With rVV10, we obtain for a 2D sheet of trigonal La2GeI2 [P-3m1] (3 layers thick) a cleaving energy of 0.27 J/m2. Calculations on a 2D sheet of monoclinic Sb4S2SeTe3 [Cm] (2 layers thick) with rVV10 yield a cleaving energy of 0.51 J/m2. Calculations on a sheet of 1T'-WTe2 [P21/m] (1 layer) with r²SCAN+rVV10 yield a cleaving energy of 0.34 J/m2. With HSE06+D3, we obtain for a 2D sheet of NbS3-I [P-1] (1L nanosheet) a cleaving energy of 0.29 J/m2. With rVV10, we obtain for a sheet of WReSe4 [Pmmn] (1 layer) a cleaving energy of 0.48 J/m2. With r²SCAN+D3(BJ)-ATM, we obtain for a 2D sheet of monoclinic NbWS2Te2 [Cm] (1L nanosheet) a cleaving energy of 0.35 J/m2. Calculations on a sheet of TaMoSe4 [Pm] (2 layers) with r²SCAN+D3(BJ) yield a cleaving energy of 0.51 J/m2. Calculations on a 2D sheet of trigonal SnSiTe3 [P-31m] (1L nanosheet) with rVV10 yield a cleaving energy of 0.42 J/m2. With rVV10, we obtain for a sheet of NbCrS5 [P21/m] (1 layer) a cleaving energy of 0.51 J/m2. With PET-OMat-S+D3(BJ) (machine-learned potential), we obtain for a 2D sheet of monoclinic ZrS3 [P21/m] (2 layers thick) a cleaving energy of 0.38 J/m2. With r²SCAN+D3(BJ), we obtain for a sheet of HfZrSe2Te2 [Pm] (2 layers) a cleaving energy of 0.36 J/m2. Calculations on a sheet of TiSn2S6 [P-31m] (1 layer) with HSE06+D3 yield a cleaving energy of 0.22 J/m2. Calculations on a 2D sheet of monoclinic Sb2SSeTe [C2/m] (3 layers thick) with r²SCAN+D3(BJ) yield a cleaving energy of 0.29 J/m2. With r²SCAN+D3(BJ), we obtain for a 2D sheet of rhombohedral Hf2TaSe6 [R-3] (2 layers thick) a cleaving energy of 0.41 J/m2. With r²SCAN+rVV10, we obtain for a 2D sheet of monoclinic PtVMoSe6 [Cm] (1L nanosheet) a cleaving energy of 0.47 J/m2. Calculations on a 2D sheet of tetragonal Ni5GeS2 [I4/mmm] (1L nanosheet) with rVV10 yield a cleaving energy of 0.57 J/m2. With r²SCAN+D3(BJ), we obtain for a 2D sheet of rhombohedral SrTl2O2 [R-3m] (3 layers thick) a cleaving energy of 0.39 J/m2. Calculations on a 2D sheet of tetragonal HfTaSe [P4/nmm] (1L nanosheet) with rVV10 yield a cleaving energy of 0.60 J/m2. Calculations on a 2D sheet of orthorhombic Ge2SeTe [Pmc21] (2 layers thick) with r²SCAN+rVV10 (remark: doubtful: the cells may differ in a second way, such as a distortion that only some of them made, so their differences needn't come from the stated change) yield a cleaving energy of 0.52 J/m2. Calculations on a 2D sheet of hexagonal YHBrI [P63mc] (1L nanosheet) with HSE06+D3 yield a cleaving energy of 0.17 J/m2. Calculations on a 2D sheet of monoclinic NbSe2Br2 [C2/m] (2 layers thick) with PET-OMAD-S+D3(BJ) (machine-learned potential) yield a cleaving energy of 0.53 J/m2. With MACE-MPA-0+D3(BJ) (machine-learned potential), we obtain for a 2D sheet of orthorhombic In2SeS [Pmn21] (2 layers thick) a cleaving energy of 0.31 J/m2. Calculations on a 2D sheet of 4Hb-TaS2 [P63/mmc] (2 layers thick) with rVV10 yield a cleaving energy of 0.54 J/m2. With r²SCAN+D3(BJ), we obtain for a 2D sheet of rhombohedral NiPSe3 [R-3] (1L nanosheet) (remark: not the ground state) a cleaving energy of 0.32 J/m2.